crystal & space group & case & method & remark & result \\
\hline
CrAsO$_{4}$ & Imma & - & r2SCAN+U & - & F$_{vib}$(50 K) 81 meV per atom; F$_{vib}$(100 K) 80 meV per atom; F$_{vib}$(200 K) 73 meV per atom; F$_{vib}$(298 K) 60 meV per atom; F$_{vib}$(600 K) -13 meV per atom; F$_{vib}$(1000 K) -164 meV per atom \\
PaRb$_{2}$CsCl$_{8}$ & P2/m & - & r2SCAN+rVV10 & - & atomic volume 35.0 Å3/atom \\
RuInBa$_{2}$O$_{6}$ & P$\bar{3}$m1 & - & r2SCAN & - & convex hull distance ΔE$_{hull}$ 29 meV per atom; cohesive energy per atom 5.17 eV per atom; ρ$_{calc}$ 6.77 g/cm^3 \\
Mg2Cu2Zn & C2/c & - & r2SCAN & - & free-carrier plasma energy without interband screening 6.33 eV; minimum unscreened ħω_p over polarizations 5.61 eV; ħω of the lowest plasmon 11.50 eV; −Re(ε)/Im(ε) at a wavelength of 633 nm 1.4; solar absorptance of an opaque sample 21 %; visible light transmittance of a 10 nm film 23 % \\
Mo$_{6}$Fe$_{4}$Zn$_{3}$O$_{24}$ & P$\bar{1}$ & - & r2SCAN+U & - & net magnetic moment μ 0.38 μB/atom \\
Cs$_{2}$SiS$_{3}$ & C2/m & - & r2SCAN+rVV10 & - & shear modulus of elasticity 8.3 GPa; Young's modulus of elasticity 21.8 GPa; lateral contraction ratio ν 0.31; ρ$_{calc}$ 3.32 g/cm^3; bulk modulus 19.0 GPa; universal anisotropy index A^U 2.7 \\
CsLiRuF6 & P312 & - & r2SCAN & - & E$_{f}$ -2.56 eV per atom \\
CaTlNaBr$_{4}$ & Imma & - & HSE06 & - & computed VBM–CBM gap 4.63 eV \\
glassy SiO$_{2}$–Al$_{2}$O$_{3}$–ZrO$_{2}$ (66.7 mol% SiO$_{2}$, 19 mol% Al$_{2}$O$_{3}$, 14.3 mol% ZrO$_{2}$) & - & - & r2SCAN+rVV10 & a learned potential made the glass; this method failed its lab check; its conductivities tend to be low & harmonic (Allen-Feldman) thermal conductivity at 100 K 0.436 W m-1 K-1; harmonic (Allen-Feldman) thermal conductivity at 150 K 0.611 W m-1 K-1; harmonic (Allen-Feldman) thermal conductivity at 200 K 0.735 W m-1 K-1; harmonic (Allen-Feldman) thermal conductivity at 250 K 0.824 W m-1 K-1; harmonic (Allen-Feldman) thermal conductivity at 400 K 0.982 W m-1 K-1; harmonic (Allen-Feldman) thermal conductivity at 500 K 1.04 W m-1 K-1 \\
SnKRbS$_{3}$ & P$\bar{1}$ & - & r2SCAN+rVV10 & - & electron occupation of the 5p subshell per tin atom 2.0; electron occupation of the 3p subshell per sulfur atom 4.9; normalized first moment of the occupied S 3p projected density of states about the VBM -1.20 eV \\
ZnAuF5 & P-1 & at 300 K & r2SCAN & - & median mean free path of heat carriers 9.2 nm; median speed of heat-carrying phonons 2.1 km s⁻¹; median τ of heat-carrying phonons 4.8 ps \\
ZnAgKBr$_{4}$ & P2$_{1}$/m & - & r2SCAN+rVV10 & - & convex hull distance ΔE$_{hull}$ 28 meV per atom; cohesive energy per atom 2.78 eV per atom; ρ$_{calc}$ 4.38 g/cm^3 \\
Hg$_{3}$SeTe$_{2}$ & I$\bar{4}$m2 & -2.25% [100] uniaxial strain & PET-OMAD-S (machine-learned potential) & without LO-TO splitting & ω$_{max}$(Γ) 150 1/cm \\
NiRe & P4/mmm & - & r2SCAN & - & atomic volume 12.6 Å3/atom \\
Sr2Au6ZnSi & R-3m & - & r2SCAN & - & Re ε$_{r}$ at 633 nm wavelength -9.0; ε$_{2}$ at 633 nm 15 \\
Ga$_{2}$Cr$_{3}$TiC$_{2}$ & P3m1 & - & r2SCAN & - & closest Cr–C contact distance 1.99 Å; closest Ti–C contact distance 2.11 Å; closest Cr–Ga contact distance 2.69 Å \\
MoI$_{3}$ & P6$_{3}$/mcm & at 300 kelvin & r2SCAN+U+rVV10 & - & ω at 50% κ$_{ph}$ accumulation (100 nm grains) 38 1/cm; ω at 90% κ$_{ph}$ accumulation (100 nm grains) 134 1/cm \\
Ba3IrO5 & C2/c & - & r2SCAN & the magnetic order is undecided & net magnetic moment μ 0.04 μB/atom \\
Mg3Pt2 & C2/m & - & r2SCAN & - & CIE 1976 lightness 86; a* coordinate in CIELAB color space 2; b* 4; CIE 1976 a,b chroma 4 \\
Sr2Zn4AlGe3 & P-4m2 & neutral Zn vacancy (site 3 of 3), 30-atom cell & HSE06 & doubtful & DOS near E$_{F}$ (about ±0.4 eV) 0.224 states/eV per atom \\
RhRuYGe$_{2}$ & I$\bar{4}$m2 & - & r2SCAN & - & 4d-projected local density of states at the Fermi level per eV per yttrium atom 0.53; 4d-projected local density of states at the Fermi level per eV per ruthenium atom 0.45; 4d-projected local density of states at the Fermi level per eV per rhodium atom 0.24; 4s-projected local density of states at the Fermi level per eV per germanium atom 0.026; 4p-projected local density of states at the Fermi level per eV per germanium atom 0.15 \\
Cm$_{2}$Fe$_{3}$Ge & R$\bar{3}$m & - & r2SCAN & - & ρ$_{calc}$ 11.67 g/cm^3; ΔE vs. competing phases 186 meV per atom; cohesive energy per atom 4.40 eV per atom; D(E$_{F}$) 0.32 per eV per atom \\
SnZn$_{2}$SiAs$_{4}$ & I$\bar{4}$2m & at 600 kelvin & r2SCAN & - & κ$_{L}$,a 8.1 W m-1 K-1; lattice contribution to the b-axis thermal conductivity 8.1 W m-1 K-1; lattice thermal conductivity κ$_{l}$ in the c direction 6.6 W m-1 K-1 \\
FeSrNaF$_{6}$ & P2$_{1}$2$_{1}$2$_{1}$ & - & HSE06 & - & largest absolute integrated magnetization in any Fe atomic sphere 4.12 μ_B \\